DFT results

According to PBEsol, MgGa2SnN4 (Pmm2, orthorhombic) has a unit cell volume (Z = 1) of 101.2 Å³.
At the r2SCAN level, KAlSi3O8 (P-1) shows a cell volume V of 363.2 Å³, a number of formula units Z of 2 and a volume per atom of 13.97 Å³.
At the r2SCAN level, In4ScAlAs2N4 (P3m1) shows a unit cell volume (12 atoms) of 217.0 Å³ and a volume per atom of 18.08 Å³.
According to r2SCAN, Ba2PrOsO6 (Fm-3m, cubic) has a volume of the unit cell (40 atoms) of 630.4 Å³ and a volume per atom of 15.76 Å³.
At the PBE+U level, Gd7Cu8Ge10 (Cmmm, orthorhombic) shows a volume of the unit cell of 934.5 Å³ and a number of atoms in the cell of 50.
At the revPBE level, tetragonal CeC2 shows a cell volume V (6 atoms) of 91.56 Å³ and a volume per atom of 15.26 Å³.
According to r2SCAN+rVV10, K3CrPu2Se6 (C2/m, monoclinic) has a conventional cell volume (24 atoms) of 667.9 Å³.
According to r2SCAN, Ta2V (I4/mmm, tetragonal) has a unit cell volume of 99.29 Å³, a number of formula units Z of 2 and a volume per atom of 16.55 Å³.
At the r2SCAN level, orthorhombic PtSi shows a volume of the conventional unit cell (8 atoms) of 120.6 Å³.
According to r2SCAN, CaV2O4 (I41/a) has a unit cell volume of 319.5 Å³, a number of atoms in the cell of 28 and a volume per atom of 11.41 Å³.
At the PBEsol level, MgCd3Te4 (P-43m, cubic) shows a volume of the unit cell of 272.5 Å³ and a number of formula units Z of 1.
At the r2SCAN level, CuInW2O8 (C2/c, monoclinic) shows a unit-cell volume (Z = 4) of 555.5 Å³.
At the r2SCAN level, Ti2NiAs (P21/m, monoclinic) shows a volume of the unit cell of 118.7 Å³ and a number of atoms in the cell of 8.
At the r2SCAN level, Rh2VO6 (P42/mnm, tetragonal) shows a unit cell volume of 182.9 Å³ and a number of atoms in the cell of 18.
According to r2SCAN, Ni8Ge3Si5 (Pm, monoclinic) has a cell volume V of 198.6 Å³ and a number of formula units Z of 1.
At the PBEsol+D3 level, Cu2AlInSe4 (I-4) shows a cell volume V (16 atoms) of 362.6 Å³ and a volume per atom of 22.66 Å³.
At the r2SCAN level, Al4AsP3 (P-43m, cubic) shows a unit-cell volume of 169.1 Å³ and a number of formula units Z of 1.
At the r2SCAN level, TiMo7 (P4/mmm, tetragonal) shows a cell volume V (8 atoms) of 124.8 Å³.
At the r2SCAN-L level, PbIn4P4Se (R3m, rhombohedral) shows a volume of the conventional unit cell (hexagonal axes, 30 atoms) of 841.9 Å³ and a volume per atom of 28.06 Å³.
At the PBEsol level, SnGeO4 (I-4m2, tetragonal) shows a cell volume of 145.9 Å³, a number of formula units Z of 2 and a volume per atom of 12.16 Å³.
According to LAK, CuIn2PSe2 (I-4m2, tetragonal) has a unit cell volume (12 atoms) of 314.3 Å³ and a volume per atom of 26.19 Å³.
According to PBEsol, face-centered cubic W has a conventional cell volume of 63.90 Å³, a number of atoms in the cell of 4 and a volume per atom of 15.98 Å³.
At the PBEsol level, Ti4WGa3 (P4/mmm) shows a cell volume (8 atoms) of 122.4 Å³.
According to r2SCAN, BaAl2Ga2O7 (P63/m, hexagonal) has a cell volume V of 293.5 Å³, a number of atoms in the cell of 24 and a volume per atom of 12.23 Å³.
According to PET-OMAD-S (machine-learned potential), Al3NPAs (P3m1, trigonal) has a unit cell volume of 105.2 Å³ and a number of atoms in the cell of 6.
At the r2SCAN level, Sr3(BO3)As (P63/mmc, hexagonal) shows a cell volume V (16 atoms) of 314.1 Å³.
According to PBE, ZrTiGe2Si2 (P2, monoclinic) has a unit-cell volume of 196.7 Å³ and a number of formula units Z of 2.
According to rev-vdW-DF2, Pb2Sb2S3Po2 (P-3m1, trigonal) has a unit-cell volume of 261.7 Å³ and a number of atoms in the cell of 9.
According to r2SCAN, YHf2TaO8 (P2/c, monoclinic) has a unit cell volume (Z = 2) of 280.8 Å³.
At the r2SCAN level, KLi2Bi3S6 (C2/m) shows a conventional cell volume of 581.5 Å³ and a number of formula units Z of 2.
At the r2SCAN level, ZrAsTe (Pnma) shows a unit cell volume of 269.9 Å³, a number of formula units Z of 4 and a volume per atom of 22.49 Å³.
At the HSE06 level, ZrAl3-type Pd3In shows a unit cell volume of 256.2 Å³ and a number of atoms in the cell of 16.